crystal & space group & system & method & result & expt. \\
\hline
Y6SeO12 & R-3 & - & r²SCAN & S_vib(50 K) 17 J/(mol K); S_vib(100 K) 78 J/(mol K); S_vib(200 K) 226 J/(mol K); S_vib(298 K) 357 J/(mol K); S_vib(600 K) 646 J/(mol K); S_vib(1000 K) 878 J/(mol K) & - \\
BaCaNi & P21/m & - & r2SCAN+rVV10 & E above hull 67 meV/atom; cohesive energy per atom 3.11 eV/atom; total density of states (TDOS) at E_F 0.57 per eV per atom; bare Sommerfeld coefficient 4.02 mJ/(mol K²); theoretical density 3.79 g/cc & - \\
BeGeAsP & Cc & - & r²SCAN & S_vib(50 K) 6.0 J/(mol K); S_vib(100 K) 23.6 J/(mol K); S_vib(200 K) 60.0 J/(mol K); S_vib(298 K) 90.0 J/(mol K); S_vib(600 K) 152.4 J/(mol K); S_vib(1000 K) 202.0 J/(mol K) & - \\
Ni4CuGe & C2/m & - & r²SCAN & E above hull 81 meV/atom; cohesive energy per atom 4.48 eV/atom; total density of states (TDOS) at E_F 0.77 per eV per atom; bare Sommerfeld coefficient 10.80 mJ/(mol K²); theoretical density 9.33 g/cc & - \\
Ti2MoSn & P4/mmm & - & r²SCAN & E above hull 60 meV/atom; cohesive energy per atom 4.88 eV/atom; total density of states (TDOS) at E_F 0.48 per eV per atom; bare Sommerfeld coefficient 4.56 mJ/(mol K²); theoretical density 7.55 g/cc; E_form (SOC) -0.312 eV/atom & - \\
orthorhombic palladium monosilicide (PdSi) & - & - & PBEsol+DMFT & γ 1.096 mJ/(mol K²) & - \\
Y3ZnGa3Sn2 & P-62m & - & r²SCAN & E above hull 139 meV/atom; cohesive energy per atom 3.79 eV/atom; total density of states (TDOS) at E_F 0.37 per eV per atom; bare Sommerfeld coefficient 7.92 mJ/(mol K²); theoretical density 6.47 g/cc; E_form (SOC) -0.584 eV/atom & - \\
Y2ScZn & P4mm & - & r²SCAN & E above hull 58 meV/atom; cohesive energy per atom 3.59 eV/atom; total density of states (TDOS) at E_F 0.88 per eV per atom; bare Sommerfeld coefficient 8.28 mJ/(mol K²); theoretical density 4.62 g/cc & - \\
CuAl2S4 & I-42m & - & r²SCAN & E above hull 75 meV/atom; cohesive energy per atom 4.20 eV/atom; total density of states (TDOS) at E_F 0.43 per eV per atom; bare Sommerfeld coefficient 7.07 mJ/(mol K²); theoretical density 2.88 g/cc & - \\
(10-10) PdNi5 surface & P-3m1 & film 6.6 angstroms in thickness & PBEsol+DMFT & γ 154.74 mJ/(mol K²) & - \\
Ca4PdPt & P4/mmm & - & r²SCAN & E above hull 46 meV/atom; cohesive energy per atom 3.66 eV/atom; total density of states (TDOS) at E_F 0.28 per eV per atom; bare Sommerfeld coefficient 3.96 mJ/(mol K²); theoretical density 4.51 g/cc; E_form (SOC) -0.625 eV/atom & - \\
Ru4Cu & I4/m & - & PBEsol+DMFT & γ 17.950 mJ/(mol K²) & - \\
iron carbide (Fe3C) & Pnma & - & PBEsol+DMFT & γ 33.560 mJ/(mol K²) & Sommerfeld coefficient = 6.24 mJ/(mol K²) \\
RbIn(SeO4)2 & R-3 & - & r²SCAN & S_vib(50 K) 40 J/(mol K); S_vib(100 K) 103 J/(mol K); S_vib(200 K) 209 J/(mol K); S_vib(298 K) 290 J/(mol K); S_vib(600 K) 464 J/(mol K); S_vib(1000 K) 608 J/(mol K) & - \\
Sc4AgAu2Ga & R-3m & - & r²SCAN & E above hull 20 meV/atom; cohesive energy per atom 4.25 eV/atom; total density of states (TDOS) at E_F 0.61 per eV per atom; bare Sommerfeld coefficient 11.52 mJ/(mol K²); theoretical density 8.05 g/cc; E_form (SOC) -0.687 eV/atom & - \\
B2 LaMg & - & - & r2SCAN with the coupling to phonons & r2SCAN Sommerfeld coefficient 8.69 mJ/(mol K²) & Sommerfeld coefficient = 6.8 mJ/(mol K²) (specific heat) \\
LiPd2Tl & I4/mmm & - & r²SCAN & E above hull 0.0 meV/atom; cohesive energy per atom 3.38 eV/atom; total density of states (TDOS) at E_F 0.23 per eV per atom; bare Sommerfeld coefficient 2.20 mJ/(mol K²); theoretical density 10.91 g/cc; E_form (SOC) -0.425 eV/atom & - \\
Ta2Nb5Sn & I4/mmm & - & r²SCAN & E above hull 89 meV/atom; cohesive energy per atom 6.47 eV/atom; total density of states (TDOS) at E_F 1.08 per eV per atom; bare Sommerfeld coefficient 20.48 mJ/(mol K²); theoretical density 10.6 g/cc; E_form (SOC) -0.057 eV/atom & - \\
EuPd2Pt3 & P6/mmm & - & r²SCAN & E above hull 0.0 meV/atom; cohesive energy per atom 5.19 eV/atom; total density of states (TDOS) at E_F 1.25 per eV per atom; bare Sommerfeld coefficient 17.58 mJ/(mol K²); theoretical density 14.39 g/cc; E_form (SOC) -0.609 eV/atom & - \\
titanium disulfide (TiS2) & P63/mmc & - & PBEsol+DMFT & γ 0.780 mJ/(mol K²) & TiS2 (P-3m1): Sommerfeld coefficient = 0.81 mJ/(mol K²) (metallic, degenerate sample, low-temperature heat capacity) \\
α-rubidium telluride (Rb2Te) & Pnma & - & r2SCAN+rVV10 & molar heat capacity at constant volume at 50 K 55.2 J/(mol K); molar heat capacity at constant volume at 100 K 68.7 J/(mol K); molar heat capacity at constant volume at 200 K 73.2 J/(mol K); molar heat capacity at constant volume at 298 K 74.1 J/(mol K); molar heat capacity at constant volume at 600 K 74.7 J/(mol K); molar heat capacity at constant volume at 1000 K 74.7 J/(mol K) & - \\
Ag2SnSeS2 & Cmc21 & - & r2SCAN+rVV10 & S_vib(50 K) 62.4 J/(mol K); S_vib(100 K) 119.4 J/(mol K); S_vib(200 K) 201.6 J/(mol K); S_vib(298 K) 256.2 J/(mol K); S_vib(600 K) 357.0 J/(mol K); S_vib(1000 K) 432.6 J/(mol K) & - \\
InTiF4 & C2/c & - & PET-OMat, harmonic, at constant volume, on a structure that the potential relaxed and DFT didn't & MLIP harmonic C_V(298 K) 133.8 J/(mol K) & - \\
Mg3Rh3Bi & R-3m & - & r²SCAN & E above hull 41 meV/atom; cohesive energy per atom 3.81 eV/atom; total density of states (TDOS) at E_F 0.49 per eV per atom; bare Sommerfeld coefficient 8.12 mJ/(mol K²); theoretical density 7.92 g/cc; E_form (SOC) -0.398 eV/atom & - \\